DFT results

1. hexagonal VSi₂: PBE unit-cell volume 114.9 Å³, number of formula units Z 3
2. HgCd₄SeTe₄ (space group Imm2): HSE06 unit-cell volume 681.1 Å³, number of formula units Z 2
3. Mn3Co3GaGe (space group P4mm): PBEsol unit-cell volume 91.27 Å³, number of formula units Z 1, volume per atom 11.41 Å³
4. IrS2 (space group Pnma): revPBE+D3 unit-cell volume 390.2 Å³, number of atoms in the cell 24
5. Zn₃Hg₃SSe₅ (space group P3m1): PBEsol unit-cell volume 300.4 Å³, number of formula units Z 1
6. Nb2PtPd (space group I4/mmm): PET-OMat-S (machine-learned potential) unit-cell volume 131.7 Å³, number of atoms in the cell 8
7. Sc₂Ba₂AsP (space group Imma): HISS unit-cell volume 787.4 Å³, number of formula units Z 4
8. Sc-Pd-Ga compound ScPd₂Ga₂ (space group Pmmn): r2SCAN unit-cell volume (10 atoms) 166.7 Å³
9. LuTe (space group P-6m2): r2SCAN unit-cell volume (Z = 1) 55.27 Å³
10. O (space group Cmcm): vdW-DF3-opt1 unit-cell volume (8 atoms) 89.12 Å³, volume per atom 11.14 Å³
11. zirconium carbide (Zr₃C) (space group R3̄c): PBE unit-cell volume (hexagonal axes, Z = 6) 456.9 Å³
12. lithium copper platinum oxide (LiCuPtO₄) (space group Imma): r2SCAN unit-cell volume (Z = 4) 298.8 Å³
13. cubic ZrO2 (space group Fm-3m): LAK unit-cell volume 135.5 Å³, number of formula units Z 4, volume per atom 11.29 Å³
14. antifluorite Rb₂O: HSE06 unit-cell volume (Z = 4) 310.8 Å³
15. In₂TeS (space group Ima2): r2SCAN unit-cell volume 477.4 Å³, number of atoms in the cell 16, volume per atom 29.84 Å³
16. Mn2Pt2SnSb (space group R3m): PBEsol unit-cell volume (hexagonal axes) 343.8 Å³, number of atoms in the cell 18
17. cadmium carbide (Cd₂C) (space group Fm3̄m): HSE06 unit-cell volume 197.1 Å³, number of atoms in the cell 12, volume per atom 16.43 Å³
18. Y2ScH6 (space group Immm): r2SCAN unit-cell volume 194.6 Å³, number of atoms in the cell 18, volume per atom 10.81 Å³
19. C₈H₆Br₄ (space group P1̄): r2SCAN+D3(BJ) unit-cell volume 262.6 Å³, number of atoms in the cell 18
20. terbium iron silicide (TbFe₂Si₂) (space group I4/mmm): r2SCAN unit-cell volume (10 atoms) 156.5 Å³, volume per atom 15.65 Å³
21. sodium aluminum fluoride (NaAlF₄) (space group Cmcm): r2SCAN unit-cell volume 283.7 Å³, number of atoms in the cell 24
22. CsKZnS2O6 (space group R3m): PW91 unit-cell volume (hexagonal axes, 33 atoms) 540.0 Å³
23. thallium zinc titanium sulfide (Tl₂ZnTiS₄) (space group C2/m): PBE unit-cell volume (Z = 2) 357.0 Å³
24. 8H-SiC: r2SCAN unit-cell volume (16 atoms) 165.3 Å³